With DFT (r2SCAN), we obtain for Cd$_{2}$RbCsP$_{2}$ in P4mm (remark: without LO-TO splitting) a highest zone-center phonon of 245 cm⁻¹.
Calculations on CdCa$_{2}$IBr$_{5}$ in Cm (+2.4% strain along [010], no Poisson relaxation) with HSE06+D3(BJ) (remark: without LO-TO splitting) yield a highest zone-center phonon of 236 cm⁻¹.
Calculations on Sr4N2HI in R-3m with optB88-vdW (remark: without LO-TO splitting) yield a highest zone-center phonon of 750 cm⁻¹.
Calculations on IrMo$_{3}$Zr$_{2}$ in R-3m (+4.5% shear, axes [11-20] and [1-100]) with PET-MAD-S 1.6 (machine-learned potential) (remark: without LO-TO splitting) yield a highest zone-center phonon of 296 cm⁻¹.